Sr2VS4 [Pnn2] by r2SCAN+rVV10 => bulk modulus B 40 GPa
calcite-type manganous carbonate by r2SCAN+rVV10, Reuss's bound, as under hydrostatic pressure => bulk modulus B 109 GPa [experiment: bulk modulus = 114 GPa (rhodochrosite)]
calcite (calcium carbonate), at p = 2.5 GPa by DFT-PBEsol => bulk modulus B 93 GPa [experiment: CaCO3 (calcite, R-3c) at ambient pressure: bulk modulus = 76.8 GPa (isotropic polycrystalline average)]
Pd₅ScTe [P4/mmm, #123] by DFT (r2SCAN) => bulk modulus B 136 GPa
AlCa₂Ni₇P₃ [I-4m2, #119] by DFT (r2SCAN) => bulk modulus B 141 GPa
ZrNiSi4 [R-3m] by PET-OMAD-S (machine-learned potential) => bulk modulus B 132 GPa
CrIn₂Se₆Zr₂ [C2/m, #12] by r2SCAN+rVV10 => bulk modulus B 36 GPa
O₆PbSnSr₂ [P2₁/c, #14] by DFT-PBEsol => bulk modulus B 132 GPa
Ba3Ce2(CO3)5F2 [C2/m] by r2SCAN+U => bulk modulus B 74 GPa
LaSe₃Zr [Cmcm, #63] by r2SCAN+rVV10 => bulk modulus B 80 GPa
AlScZn₁₁ [C2/m, #12] by DFT (r2SCAN) => bulk modulus B 96 GPa
Mo₃Si₃Tc₂ [Ibam, #72] by DFT (r2SCAN) => bulk modulus B 264 GPa
CuS₅Y₆ [C2/m, #12] by DFT (r2SCAN) => bulk modulus B 86 GPa
CuInMg₂Se₄ [Cm, #8] by r2SCAN+rVV10 => bulk modulus B 55 GPa
TaAgCu4 [F-43m] by hybrid DFT (HSE06) => bulk modulus B 159 GPa
Cd₂HgS₅Zn₂ [R3m, #160] by PET-OMAD-S+D3(BJ) (machine-learned potential) => bulk modulus B 69 GPa
NaCuPO4 [P212121] by DFT (r2SCAN) => bulk modulus B 51 GPa
Ba₂NbO₄ [I4/mmm, #139] by DFT (r2SCAN) => bulk modulus B 122 GPa
CaHf(PO4)2 [C2/m] by DFT (r2SCAN) => bulk modulus B 73 GPa
PtSi₃Sr₂ [P6/mmm, #191] by DFT (r2SCAN) => bulk modulus B 73 GPa
Ga₃Mo₂Zn₉ [P-3m1, #164] by r2SCAN+rVV10 => bulk modulus B 119 GPa
Pd₅Sn [C2/m, #12] by DFT-PBEsol => bulk modulus B 189 GPa
GeO₁₂S₃Zn [R3c, #161] by DFT (r2SCAN) => bulk modulus B 74 GPa
Ni(NH₃)₂C₂O₄ [C2/c, #15] by r2SCAN+U+rVV10 => bulk modulus B 28 GPa